r2SCAN+D4 run on RbK₄CuO₂Te (P4/mmm, #123) finished: volume of the unit cell (9 atoms) = 263.4 Å³
DFT-PBEsol run on PbCr₂O₆ (P3̄1m, #162) finished: volume of the unit cell (Z = 1) = 108.6 Å³
DFT-PBEsol run on CaAuBiSe₃ (P2₁/m, #11) finished: volume of the unit cell = 294.9 Å³, number of formula units Z = 2
vdW-DF3-opt1 run on Ba2LaPdO6 (Fm-3m) finished: volume of the unit cell (Z = 4) = 621.2 Å³
DFT (r2SCAN) run on KMn₂CuP₂ (P4/nmm, #129) finished: volume of the unit cell = 222.5 Å³, number of formula units Z = 2
DFT (r2SCAN) run on pyrite-type PtBi₂ finished: volume of the unit cell (Z = 4) = 310.5 Å³
r2SCAN+U run on Ca₃CoMnO₆ (C2/c, #15) finished: volume of the unit cell (Z = 4) = 506.9 Å³, volume per atom = 11.52 Å³
PET-OMAD-S (machine-learned potential) run on ZrC (P6₃mc, #186) finished: volume of the unit cell = 120.0 Å³, number of formula units Z = 4
MS2 run on vulcanite CuTe (Pmmn) finished: volume of the unit cell = 90.68 Å³, number of formula units Z = 2
DFT (r2SCAN) run on Ra₂CuSe (P3m1, #156) finished: volume of the unit cell (Z = 2) = 319.5 Å³, volume per atom = 39.94 Å³
DFT (r2SCAN) run on TlBa₂Nb₃O₁₀ (Amm2, #38) finished: volume of the unit cell = 493.4 Å³, number of atoms in the cell = 32
DFT-PBEsol run on Na₂YInI₆ (R3, #146) finished: volume of the unit cell (hexagonal axes) = 1192 Å³, number of atoms in the cell = 30, volume per atom = 39.73 Å³
r2SCAN+U run on YCuO₂ (P2₁/m, #11) finished: volume of the unit cell (48 atoms) = 752.6 Å³
PBE+D3 run on In₄PN₃ (P4̄3m, #215) finished: volume of the unit cell = 147.5 Å³, number of atoms in the cell = 8
PET-MAD-S 1.6 (machine-learned potential) run on BeO (F4̄3m, #216) finished: volume of the unit cell (8 atoms) = 54.62 Å³, volume per atom = 6.827 Å³
r2SCAN+U run on RbUO3 (Pm-3m) finished: volume of the unit cell (Z = 1) = 81.55 Å³
hybrid DFT (HSE06) run on SrTiN₂ (P4/nmm, #129) finished: volume of the unit cell (8 atoms) = 115.0 Å³
DFT (r2SCAN) run on Sc₉Hf₂Zr (Immm, #71) finished: volume of the unit cell (Z = 2) = 574.3 Å³
mBEEF run on In₄NAs₃ (Amm2, #38) finished: volume of the unit cell = 400.8 Å³, number of atoms in the cell = 16
rev-vdW-DF2 run on In2CuAu (Amm2) finished: volume of the unit cell (8 atoms) = 163.2 Å³
HSE06+D3 run on AgNCO (P1̄, #2) finished: volume of the unit cell = 250.5 Å³, number of formula units Z = 4
DFT (r2SCAN) run on Co₇Pt (Fm3̄m, #225) finished: volume of the unit cell = 370.2 Å³, number of atoms in the cell = 32
DFT (r2SCAN) run on ZnMn₃Te₄ (R3m, #160) (remark: not the ground state) finished: volume of the unit cell (hexagonal axes, 24 atoms) = 753.8 Å³, volume per atom = 31.41 Å³
PET-OMat-S (machine-learned potential) run on HfCo₂Ga (P4/mmm, #123) finished: volume of the unit cell (4 atoms) = 54.96 Å³
rev-vdW-DF2 run on Rb₂CuCl₄ (Cmce, #64) finished: volume of the unit cell (28 atoms) = 778.1 Å³
DFT (r2SCAN) run on ZrCr₄As₂ (P4₂/mnm, #136) finished: volume of the unit cell (Z = 2) = 220.9 Å³, volume per atom = 15.78 Å³
DFT-PBE run on orthorhombic PtGe finished: volume of the unit cell (8 atoms) = 135.2 Å³, volume per atom = 16.90 Å³
DFT (r2SCAN) run on Hf₂ZrC₃ (P3̄m1, #164) finished: volume of the unit cell (6 atoms) = 76.14 Å³
DFT-PBE run on KAgH2O2 (Amm2) finished: volume of the unit cell = 164.4 Å³, number of atoms in the cell = 12
DFT-PBEsol run on CuPdIn (C2/m, #12) finished: volume of the unit cell = 184.9 Å³, number of formula units Z = 4
r2SCAN+rVV10 run on HgSn (Pm-3m) finished: volume of the unit cell (Z = 1) = 50.32 Å³
DFT-PBEsol run on CaNiAgGe (P4/nmm, #129) finished: volume of the unit cell = 152.8 Å³, number of atoms in the cell = 8